Computed values

According to DFT-PBEsol, AlZn<sub>3</sub> (space group R-3m) (+3% (0001) biaxial strain) has a computed band gap E<sub>g</sub> of 0.0 eV.
At the DFT-HSE06 level, Fr<sub>3</sub>La(PO<sub>4</sub>)<sub>2</sub> (space group P-3m1) shows a computed band gap E<sub>g</sub> of 5.9 eV.
At the HSE06+D3(BJ) level, TeSe<sub>3</sub>O<sub>8</sub> (space group Pm) (ε_[010] = +1%, uniaxial) shows a computed band gap E<sub>g</sub> of 4.8 eV.
According to DFT-HSE06, Sr<sub>2</sub>BiRuO<sub>6</sub> (space group C2/m) has a computed band gap E<sub>g</sub> of 1.3 eV.